monoclinic ordered In0.75Al0.25N (No. 8); GFN1-xTB (tight binding); cell volume (16 atoms) 257.3 Å³; volume per atom 16.08 Å³
1T-ZrSe2 (No. 164); r2SCAN+rVV10; cell volume V (3 atoms) 76.83 Å³
InAlBi2 (F-43m); PBE+D3(BJ); unit cell volume 2277 Å³; number of atoms in the cell 64
hexagonal ZrTiInN (No. 186); r2SCAN meta-GGA; unit-cell volume 127.0 Å³; number of formula units Z 2; volume per atom 15.88 Å³
trigonal Ti3Nb3C4 (No. 164); MACE-MPA-0 (machine-learned potential); cell volume 130.6 Å³; number of atoms in the cell 10
orthorhombic TlCl (No. 63); DFT-LDA; cell volume V 220.3 Å³; number of formula units Z 4
CuNiSb (P4/nmm); HSE06 hybrid DFT; unit cell volume (Z = 2) 92.75 Å³
monoclinic SrLaTa2O3N3 (No. 8); HSE06 hybrid DFT; unit cell volume (Z = 2) 264.4 Å³
BaMn2Bi2 (I4/mmm); MACE-MPA-0 (machine-learned potential); conventional cell volume (10 atoms) 280.3 Å³
tetragonal SnPbSe2 (No. 123); DFT (PBE); volume of the unit cell 115.4 Å³; number of formula units Z 1
monoclinic ordered Sn0.25Ge0.75F2 (No. 5); DFT (PBE); cell volume 454.4 Å³; number of atoms in the cell 24
rhombohedral ordered SnSe0.5S1.5 (No. 166); r2SCAN meta-GGA; unit cell volume (hexagonal axes, 36 atoms) 884.3 Å³; volume per atom 24.56 Å³
L21 Ni2MnIn; DFT (PBEsol); unit cell volume 211.6 Å³; number of atoms in the cell 16
monoclinic Y6P2As3Sb (No. 12); HSE06 hybrid DFT; cell volume V (Z = 2) 594.8 Å³; volume per atom 24.78 Å³
chalcopyrite AgInS2; r2SCAN+rVV10; unit cell volume 387.8 Å³; number of atoms in the cell 16
Nb2CBi2 (R-3m); r2SCAN meta-GGA; unit cell volume (hexagonal axes) 322.5 Å³; number of atoms in the cell 15